Calculated properties

1. BiHfSbO₆ [P-31c], (10-10)-oriented surface, terminated by a half layer of Bi₂O₄, with HfSb beneath, from the bulk band edges: r2SCAN meta-GGA surface IP 6.06 eV
2. amorphous As₅Se₈₆Te₉: r2SCAN+rVV10 (remark: a learned potential made the glass) specific heat capacity in the harmonic approximation at 500 K 0.295 J/g·K, specific heat capacity in the harmonic approximation at 600 K 0.297 J/g·K
3. amorphous Al₀.₆₇Si₀.₁₆Ba₀.₁₂Sr₀.₀₅O₁.₄₉₅: r2SCAN+rVV10 (remark: a learned potential made the glass) Cahill-Pohl lower limit to the thermal conductivity at 300 K 1.1 W/(m·K), high-T Cahill-Watson-Pohl minimum thermal conductivity 1.3 W/(m·K), longitudinal sound velocity 5.97 km s⁻¹, transverse sound velocity 3.35 km s⁻¹
4. MgFe₂(PO₄)₂ [P1], neutral Fe monovacancy, site 1a at 0.65 0.8 0.75, Fe-rich: r2SCAN+U change in total magnetic moment 4 μ_B
5. YbReSi2O7 [C2]: r2SCAN shifted to the HSE06 gap refractive index at 589 nm for light polarized along b 1.22, refractive index n at 9° from [100] (λ = 589 nm) 1.77, refractive index approximately perpendicular to (001) at a wavelength of 589 nm 1.99
6. U2N2S [P-3m1]: r2SCAN meta-GGA U 6d projected DOS at the Fermi level (states/eV per U atom) 0.14, U 5f projected DOS at the Fermi level (states/eV per U atom) 1.79, N 2p projected DOS at the Fermi level (states/eV per N atom) 0.032, S 3p projected DOS at the Fermi level (states/eV per S atom) 0.070
7. jadeite (NaAlSi₂O₆): HSE06 hybrid DFT calculated Eg (direct) 7.43 eV
8. Cu₃Au₅ [Cmmm]: r2SCAN meta-GGA reflectance at a wavelength of 450 nm 48 %, reflectance at a wavelength of 550 nm 61 %, reflectance at a wavelength of 633 nm 70 %, reflectance at a wavelength of 650 nm 73 %
9. InNb₃Te₃ [P2₁/m]: r2SCAN+rVV10 band center ε_5s − EF of occupied Te states -11.80 eV, 5p orbital population per Te atom (occupied states) 4.2, band center ε_5p − EF of occupied Te states -3.41 eV
10. PbCdSnS₃ [P3m1], +1.5% biaxial strain in the (0001) plane: HSE06 hybrid DFT strain perpendicular to the (0001) plane -1.521 %
11. vanadium(II) phosphate [P2₁/c]: r2SCAN+U energy above the hull (EAH) 81 meV per atom, volumetric mass density 3.40 g/cm^3
12. Fdd2 PtF4(100) on P4/nmm PbClF(001): r2SCAN+rVV10 W_sep 0.72 J/m^2, shortest nearest-neighbor distance across the interface 2.29 Å, interfacial dipole energy 2.57 eV